With Boltzmann equation in r2SCAN, with Be's mass set to 65.4, we obtain for chalcopyrite BeSiAs₂ (temperature: 300, mass of: Be, mass: 65.4) a share of the lattice thermal conductivity that is tunnelling between modes at 300 K by the Boltzmann equation in r2SCAN, with one element's mass changed of 0.49 %, a share of the heat-carrying phonons' scattering that is by four-phonon collisions at 300 K by the Boltzmann equation in r2SCAN, with one element's mass changed of 6.6 %, a free path beyond which half of the heat is carried at 300 K by the Boltzmann equation in r2SCAN, with one element's mass changed of 224.5 nm, a lattice thermal conductivity along a at 300 K by the Boltzmann equation in r2SCAN, with one element's mass changed of 45.27 W/(m K), a lattice thermal conductivity along b at 300 K by the Boltzmann equation in r2SCAN, with one element's mass changed of 45.27 W/(m K) and a lattice thermal conductivity along c at 300 K by the Boltzmann equation in r2SCAN, with one element's mass changed of 43.22 W/(m K). Calculations on Ce₃Pt₃Sb₄ in I4̄3d (temperature: 300, mass of: Pt, mass: 58.7) with Boltzmann equation in r2SCAN, with Pt's mass set to 58.7 yield a share of the lattice thermal conductivity that is tunnelling between modes at 300 K by the Boltzmann equation in r2SCAN, with one element's mass changed of 10.08 %, a share of the heat-carrying phonons' scattering that is by four-phonon collisions at 300 K by the Boltzmann equation in r2SCAN, with one element's mass changed of 4.8 %, a free path beyond which half of the heat is carried at 300 K by the Boltzmann equation in r2SCAN, with one element's mass changed of 45.2 nm, a lattice thermal conductivity along a at 300 K by the Boltzmann equation in r2SCAN, with one element's mass changed of 3.46 W/(m K), a lattice thermal conductivity along b at 300 K by the Boltzmann equation in r2SCAN, with one element's mass changed of 3.46 W/(m K) and a lattice thermal conductivity along c at 300 K by the Boltzmann equation in r2SCAN, with one element's mass changed of 3.46 W/(m K). Calculations on La₃BiThO₄Te in P4mm (temperature: 300, mass of: O, mass: 13.0) with Boltzmann equation in r2SCAN, with O's mass set to 13 yield a share of the lattice thermal conductivity that is tunnelling between modes at 300 K by the Boltzmann equation in r2SCAN, with one element's mass changed of 2.45 %, a share of the heat-carrying phonons' scattering that is by four-phonon collisions at 300 K by the Boltzmann equation in r2SCAN, with one element's mass changed of 9.2 %, a free path beyond which half of the heat is carried at 300 K by the Boltzmann equation in r2SCAN, with one element's mass changed of 23.0 nm, a lattice thermal conductivity along a at 300 K by the Boltzmann equation in r2SCAN, with one element's mass changed of 8.09 W/(m K), a lattice thermal conductivity along b at 300 K by the Boltzmann equation in r2SCAN, with one element's mass changed of 8.09 W/(m K) and a lattice thermal conductivity along c at 300 K by the Boltzmann equation in r2SCAN, with one element's mass changed of 2.45 W/(m K). With Boltzmann equation in r2SCAN, with O's mass set to 1, we obtain for 9R perovskite barium metasilicate (temperature: 300, mass of: O, mass: 1.0) a share of the lattice thermal conductivity that is tunnelling between modes at 300 K by the Boltzmann equation in r2SCAN, with one element's mass changed of 2.82 %, a share of the heat-carrying phonons' scattering that is by four-phonon collisions at 300 K by the Boltzmann equation in r2SCAN, with one element's mass changed of 5.7 %, a free path beyond which half of the heat is carried at 300 K by the Boltzmann equation in r2SCAN, with one element's mass changed of 95.1 nm, a lattice thermal conductivity along a at 300 K by the Boltzmann equation in r2SCAN, with one element's mass changed of 7.62 W/(m K), a lattice thermal conductivity along b at 300 K by the Boltzmann equation in r2SCAN, with one element's mass changed of 7.62 W/(m K) and a lattice thermal conductivity along c at 300 K by the Boltzmann equation in r2SCAN, with one element's mass changed of 12.05 W/(m K).